DFT results

Sc2Mg3Co3 [P21/m] | r2SCAN | volume of the conventional unit cell: 565.1 Å³ | number of atoms in the cell: 32 | volume per atom: 17.66 Å³
trigonal Li7PS2 [P3m1] | PBE | volume of the conventional unit cell: 149.4 Å³ | number of formula units Z: 1
monoclinic Sn5GeAs6 [Cm] | BEEF-vdW | volume of the conventional unit cell (Z = 2): 709.5 Å³ | volume per atom: 29.56 Å³
cubic Ru3NbB [Pm-3m] | r2SCAN | volume of the conventional unit cell: 66.35 Å³ | number of formula units Z: 1
hexagonal CuAgNa2Se2 [P-6m2] | r2SCAN | volume of the conventional unit cell (6 atoms): 128.0 Å³ | volume per atom: 21.34 Å³
CaZnAs [C2/m] | OFR2 | volume of the conventional unit cell: 264.9 Å³ | number of atoms in the cell: 12
trigonal AlBN2 [P3m1] | PBE | volume of the conventional unit cell: 33.47 Å³ | number of atoms in the cell: 4
Cs2CdPbBr6 [Fm-3m] | PBEsol | volume of the conventional unit cell: 1457 Å³ | number of formula units Z: 4 | volume per atom: 36.43 Å³
zinc-blende CdSe | r2SCAN+rVV10 | volume of the conventional unit cell: 227.1 Å³ | number of atoms in the cell: 8
BaPbPtO3 [C2/m] | r2SCAN+rVV10 | volume of the conventional unit cell: 399.0 Å³ | number of atoms in the cell: 24
tetragonal In5AgLa [P4/mmm] | LDA | volume of the conventional unit cell (7 atoms): 167.6 Å³
Mg2Cd4TeSSe4 [C2/m] | LDA | volume of the conventional unit cell: 524.2 Å³ | number of formula units Z: 2 | volume per atom: 21.84 Å³
SrZnIn2Sn [I4mm] | r2SCAN | volume of the conventional unit cell: 265.6 Å³ | number of atoms in the cell: 10
NbSn3S8 [C2/m] | optB88-vdW | volume of the conventional unit cell: 551.9 Å³ | number of atoms in the cell: 24
cubic PtMgLiSb [F-43m] | PET-OMAD-S (machine-learned potential) | volume of the conventional unit cell: 269.5 Å³ | number of atoms in the cell: 16 | volume per atom: 16.84 Å³
monoclinic V2CdO6 [C2/m] | HSE06 | volume of the conventional unit cell: 259.7 Å³ | number of atoms in the cell: 18 | volume per atom: 14.43 Å³
M-type TaYO4 | PET-OMAD-S (machine-learned potential) | volume of the conventional unit cell (24 atoms): 289.8 Å³
rhombohedral HfPa3Li4Se8 [R-3m] | r2SCAN | volume of the conventional unit cell (hexagonal axes): 1084 Å³ | number of formula units Z: 3 | volume per atom: 22.59 Å³
HfZrTi2C2N2 [C2/m] | HSE06 | volume of the conventional unit cell: 351.9 Å³ | number of atoms in the cell: 32 | volume per atom: 11.00 Å³
tetragonal ordered Zn2Se0.5S0.5Po [I-4] | HSE06 | volume of the conventional unit cell: 420.5 Å³ | number of atoms in the cell: 16
rhombohedral MnNi2Co2 [R-3m] | PBEsol | volume of the conventional unit cell (hexagonal axes): 153.2 Å³ | number of formula units Z: 3
C20H28F2O4 [P21/c] | rVV10 (remark: doubtful) | volume of the conventional unit cell: 897.2 Å³ | number of formula units Z: 2
tetragonal V2MoTa3C6 [P4mm] | r2SCAN | volume of the conventional unit cell: 124.4 Å³ | number of atoms in the cell: 12
hexagonal BaSi2 [P6/mmm] | HSE06 | volume of the conventional unit cell (Z = 1): 73.81 Å³
tetragonal ordered In0.8Ga0.2As0.4P0.6 [I-4m2] | PBE | volume of the conventional unit cell: 530.1 Å³ | number of atoms in the cell: 20 | volume per atom: 26.50 Å³
tetragonal Co4VSi10 [I4/mmm] | MACE-MPA-0 (machine-learned potential) | volume of the conventional unit cell (30 atoms): 403.7 Å³ | volume per atom: 13.46 Å³
BaV2O5(SeO3) [Pnma] | PBE0 | volume of the conventional unit cell: 692.6 Å³ | number of atoms in the cell: 48
trigonal WTiC [P3m1] | r2SCAN | volume of the conventional unit cell: 37.60 Å³ | number of formula units Z: 1 | volume per atom: 12.53 Å³
Sn3N4 [I-43d] | PET-OMAD-S (machine-learned potential) | volume of the conventional unit cell (Z = 4): 411.1 Å³ | volume per atom: 14.68 Å³
tetragonal ordered RhPdSb0.5As0.5 [P4mm] | HISS | volume of the conventional unit cell: 97.31 Å³ | number of atoms in the cell: 6
trigonal CuAcTeO6 [P312] | mBEEF | volume of the conventional unit cell: 125.2 Å³ | number of atoms in the cell: 9
orthorhombic OsReB4 [Amm2] | r2SCAN | volume of the conventional unit cell (Z = 6): 324.7 Å³